Computed values

When Ag2AuIn in P4/mmm is calculated with PET-OMAD-S (machine-learned potential), the lowest zone-centre optic mode frequency (negative when imaginary) is 69.50 cm-1, the orientation-averaged linear thermal expansion coefficient α_L(300 K) is 18.31 ppm/K, the average Grüneisen parameter at 300 K is 2.408, the constant-pressure heat capacity (Cp) at 300 K is 101.84 J/(mol K) and the entropy at 298.15 K is 190.88 J/(mol K).
When ilmenite CdO₃Sn is calculated with DFT (r2SCAN), the entropy of lattice vibrations at 50 K is 9.0 J/(mol K), the entropy of lattice vibrations at 100 K is 30.0 J/(mol K), the entropy of lattice vibrations at 200 K is 72.5 J/(mol K), the entropy of lattice vibrations at 298 K is 108.0 J/(mol K), the entropy of lattice vibrations at 600 K is 184.5 J/(mol K) and the entropy of lattice vibrations at 1000 K is 245.5 J/(mol K).
We ran DFT (r2SCAN) on BaMnS₅Y₂ in I4/mcm, #140 and found that its heat capacity at 50 K and constant volume is 69.3 J/(mol K), its heat capacity at 100 K and constant volume is 140.4 J/(mol K), its heat capacity at 200 K and constant volume is 192.6 J/(mol K), its heat capacity at 298 K and constant volume is 208.8 J/(mol K), its heat capacity at 600 K and constant volume is 220.5 J/(mol K) and its heat capacity at 1000 K and constant volume is 223.2 J/(mol K).
When HfP₄Sr₂U in P2/m, #10 is calculated with DFT (r2SCAN), the hull distance is 5 meV/atom, the crystal binding energy relative to isolated atoms is 4.99 eV/atom, the electronic density of states at the Fermi level N(E_F) is 0.25 per eV per atom, the unenhanced Sommerfeld coefficient γ is 4.72 mJ/(mol K²), the theoretical density is 6.12 g/cm^3 and the formation enthalpy with spin-orbit coupling is -1.375 eV/atom.
We ran DFT (r2SCAN) on Ag₉In₄:Al (5 Al_In per 16 In sites) and found that its relative formation volume is -4.81 %, its formation energy relative to the pure elements is -0.0538 eV/atom and its decomposition energy (compound minus competing phases) is -0.010 eV/atom.
We ran PBEsol+DMFT on InIrRhZn in P-43m, #215 (remark: doubtful: the k-mesh, or the interpolation on it, may be too coarse) and found that its electronic specific-heat coefficient γ is 3.748 mJ/(mol K²).
We ran DFT (r2SCAN) on Pt₆SnZr in P4/mmm, #123 and found that its hull distance is 0.0 meV/atom, its crystal binding energy relative to isolated atoms is 6.14 eV/atom, its electronic density of states at the Fermi level N(E_F) is 0.23 per eV per atom, its unenhanced Sommerfeld coefficient γ is 4.24 mJ/(mol K²), its theoretical density is 17.57 g/cm^3 and its formation enthalpy with spin-orbit coupling is -0.725 eV/atom.
We ran DFT (r2SCAN) on Mn₂Ni₄Zn₃ in P-3m1, #164 and found that its hull distance is 31 meV/atom, its crystal binding energy relative to isolated atoms is 3.51 eV/atom, its electronic density of states at the Fermi level N(E_F) is 0.37 per eV per atom, its unenhanced Sommerfeld coefficient γ is 7.83 mJ/(mol K²) and its theoretical density is 8.29 g/cm^3.
When LaRhZn in C2/m, #12 is calculated with DFT (r2SCAN), the hull distance is 51 meV/atom, the crystal binding energy relative to isolated atoms is 4.27 eV/atom, the electronic density of states at the Fermi level N(E_F) is 0.57 per eV per atom, the unenhanced Sommerfeld coefficient γ is 3.99 mJ/(mol K²) and the theoretical density is 8.06 g/cm^3.
We ran DFT (r2SCAN) on Ba₂Mg₃Pd₂ in C2/m, #12 and found that its hull distance is 25 meV/atom, its crystal binding energy relative to isolated atoms is 2.92 eV/atom, its electronic density of states at the Fermi level N(E_F) is 0.51 per eV per atom, its unenhanced Sommerfeld coefficient γ is 8.40 mJ/(mol K²) and its theoretical density is 4.86 g/cm^3.
When ordered Ta₀.₅Nb₀.₅As₂ in P1, #1 is calculated with PBEsol+DMFT, the electronic specific-heat coefficient γ is 0.531 mJ/(mol K²).
We ran DFT (r2SCAN) on HfNb₃O₆ in R-3, #148 and found that its heat capacity at 50 K and constant volume is 20 J/(mol K), its heat capacity at 100 K and constant volume is 69 J/(mol K), its heat capacity at 200 K and constant volume is 150 J/(mol K), its heat capacity at 298 K and constant volume is 191 J/(mol K), its heat capacity at 600 K and constant volume is 232 J/(mol K) and its heat capacity at 1000 K and constant volume is 243 J/(mol K).
We ran DFT (PBEsol) on chalcopyrite BCuS₂ and found that its orientation-averaged linear thermal expansion coefficient α_L(300 K) is 7.041 ppm/K, its average Grüneisen parameter at 300 K is 1.152, its constant-pressure heat capacity (Cp) at 300 K is 78.28 J/(mol K) and its entropy at 298.15 K is 81.16 J/(mol K).
We ran DFT (r2SCAN) on Bi₅Gd₉O₅ in P4/n, #85 and found that its hull distance is 0.0 meV/atom, its crystal binding energy relative to isolated atoms is 5.49 eV/atom, its electronic density of states at the Fermi level N(E_F) is 0.29 per eV per atom, its unenhanced Sommerfeld coefficient γ is 13.1 mJ/(mol K²), its theoretical density is 9.16 g/cm^3 and its formation enthalpy with spin-orbit coupling is -2.220 eV/atom.
We ran PET-OMAD-S (machine-learned potential) on BeSb₂Sn in I-42d, #122 and found that its lowest zone-centre optic mode frequency (negative when imaginary) is 55.94 cm-1, its orientation-averaged linear thermal expansion coefficient α_L(300 K) is 8.108 ppm/K, its average Grüneisen parameter at 300 K is 0.901, its constant-pressure heat capacity (Cp) at 300 K is 90.32 J/(mol K) and its entropy at 298.15 K is 141.92 J/(mol K).
We ran DFT (r2SCAN) on Sc3Mg2Pt3 in P63/mcm and found that its hull distance is 0.0 meV/atom, its crystal binding energy relative to isolated atoms is 5.11 eV/atom, its electronic density of states at the Fermi level N(E_F) is 0.68 per eV per atom, its unenhanced Sommerfeld coefficient γ is 12.80 mJ/(mol K²), its theoretical density is 8.44 g/cm^3 and its formation enthalpy with spin-orbit coupling is -1.030 eV/atom.
When MoScV in Imma, #74 is calculated with PBEsol+DMFT at 600 K with a fixed double counting, the magnetic-ion share of the DMFT DOS at the gap edge where that share is smaller (0 if gapless or if a wide band sets the gap) is 0.00 % and the electronic heat capacity coefficient by DMFT is 21.18 mJ/(mol K²).
When B₂GdOs₂ in Fddd, #70 is calculated with DFT (r2SCAN), the hull distance is 0.0 meV/atom, the crystal binding energy relative to isolated atoms is 7.04 eV/atom, the electronic density of states at the Fermi level N(E_F) is 0.29 per eV per atom, the unenhanced Sommerfeld coefficient γ is 3.40 mJ/(mol K²), the theoretical density is 12.64 g/cm^3 and the formation enthalpy with spin-orbit coupling is -0.502 eV/atom.
We ran PBEsol+DMFT on Co₂GeNi₂Si in P4mm, #99 and found that its electronic specific-heat coefficient γ is 24.000 mJ/(mol K²).
When Ca3Ag4Ga4 in Immm is calculated with DFT (r2SCAN), the hull distance is 53 meV/atom, the crystal binding energy relative to isolated atoms is 3.01 eV/atom, the electronic density of states at the Fermi level N(E_F) is 0.44 per eV per atom, the unenhanced Sommerfeld coefficient γ is 11.4 mJ/(mol K²) and the theoretical density is 5.85 g/cm^3.
We ran DFT (r2SCAN) on AgCuInPt in F-43m, #216 and found that its hull distance is 116 meV/atom, its crystal binding energy relative to isolated atoms is 3.91 eV/atom, its electronic density of states at the Fermi level N(E_F) is 0.31 per eV per atom, its unenhanced Sommerfeld coefficient γ is 2.88 mJ/(mol K²), its theoretical density is 12.41 g/cm^3 and its formation enthalpy with spin-orbit coupling is -0.179 eV/atom.
We ran DFT (r2SCAN) on Ag₅Ca₆Pd in Cmmm, #65 and found that its hull distance is 32 meV/atom, its crystal binding energy relative to isolated atoms is 2.92 eV/atom, its electronic density of states at the Fermi level N(E_F) is 0.72 per eV per atom, its unenhanced Sommerfeld coefficient γ is 20.4 mJ/(mol K²) and its theoretical density is 5.02 g/cm^3.
When Ag₂Al₄Ba in Cmmm, #65 is calculated with DFT (r2SCAN), the hull distance is 100 meV/atom, the crystal binding energy relative to isolated atoms is 3.31 eV/atom, the electronic density of states at the Fermi level N(E_F) is 0.38 per eV per atom, the unenhanced Sommerfeld coefficient γ is 6.30 mJ/(mol K²) and the theoretical density is 5.09 g/cm^3.
We ran PET-OMAD-S (machine-learned potential) on Nb₃Pd in Pm-3n, #223 and found that its orientation-averaged linear thermal expansion coefficient α_L(300 K) is 7.843 ppm/K, its average Grüneisen parameter at 300 K is 1.764, its constant-pressure heat capacity (Cp) at 300 K is 97.32 J/(mol K) and its entropy at 298.15 K is 147.68 J/(mol K).